{"compound": "TcO3", "space_group": "P6/mmm", "system": "double counting: following, kelvin: 600", "method": "PBEsol+DMFT at 600 K, paramagnetic", "paramagnetic DMFT band gap [eV]": 0.0, "DMFT mass renormalization": 1.2, "γ_DMFT per f.u. [mJ/(mol K²)]": 10.8, "max. long-lived local moment m_z (DMFT, PM phase) [μ_B]": 0.3, "largest single-axis instantaneous local moment from dynamical mean-field theory [μ_B]": 1.69}